First-principles data

r²SCAN+rVV10 with HSE06 band edges run on ZrSe3 in P21/m, Sb on Se's site, site 2e at 0.61 0.25 0.83 finished: zero-phonon transition energy for hole capture by the q = -1 defect = 0.72 eV, E_rel (h⁺ capture at q = -1) = 0.17 eV, average phonon energy for hole capture in charge state -1 = 22 meV, S (Huang–Rhys, lower bound) for h⁺ capture at q = -1 = 7.8, classical barrier ΔEb for non-radiative hole capture in the -1 charge state = 0.45 eV, emission peak energy for radiative hole capture in charge state -1 = 0.55 eV
r²SCAN with HSE06 band edges run on O₈Sr₆Zr in Fm3̄m, no. 225, lithium at the strontium position finished: zero-phonon line (ZPL) for electron capture at q = 0 = 4.13 eV, lattice relaxation energy for electron capture by the 0 charge state = 1.14 eV, ⟨ħω⟩ (e⁻ capture, initial q = 0) = 44 meV, Huang–Rhys factor (lower bound) for electron capture in the 0 charge state = 25.6, classical barrier height Eb for radiationless electron capture at defect charge 0 = 1.97 eV, emission peak energy for radiative electron capture in charge state 0 = 2.99 eV
r²SCAN+rVV10 with HSE06 band edges run on AuPS₄ in P1̄, no. 2, bromine at the sulfur position, site 2i at 0.33 0.97 0.83 finished: zero-phonon line (ZPL) for electron capture at q = +1 = 1.08 eV, lattice relaxation energy for electron capture by the +1 charge state = 0.44 eV, ⟨ħω⟩ (e⁻ capture, initial q = +1) = 29 meV, Huang–Rhys factor (lower bound) for electron capture in the +1 charge state = 15.5, classical barrier height Eb for radiationless electron capture at defect charge +1 = 0.23 eV, emission peak energy for radiative electron capture in charge state +1 = 0.64 eV
r²SCAN with HSE06 band edges run on BeN₄Si₂Zn in I4̄, no. 82, beryllium monovacancy finished: zero-phonon line (ZPL) for electron capture at q = -1 = 2.75 eV, lattice relaxation energy for electron capture by the -1 charge state = 0.67 eV, ⟨ħω⟩ (e⁻ capture, initial q = -1) = 92 meV, Huang–Rhys factor (lower bound) for electron capture in the -1 charge state = 7.3, classical barrier height Eb for radiationless electron capture at defect charge -1 = 1.62 eV, emission peak energy for radiative electron capture in charge state -1 = 2.08 eV